Calculated properties

1. magnesium indium telluride (MgIn<sub>2</sub>Te<sub>4</sub>) (I-42m): rev-vdW-DF2 cell volume V 495.5 Å³, number of atoms in the cell 14, volume per atom 35.39 Å³
2. GeTiO<sub>4</sub> (Cmmm): DFT-PBEsol cell volume V 119.1 Å³, number of atoms in the cell 12
3. GaB<sub>5</sub>N<sub>3</sub>P<sub>3</sub> (P3m1): rev-vdW-DF2 cell volume V (12 atoms) 162.2 Å³
4. neodymium ditelluride (NdTe<sub>2</sub>) (P4/nmm): r²SCAN-L cell volume V 186.7 Å³, number of formula units Z 2, volume per atom 31.11 Å³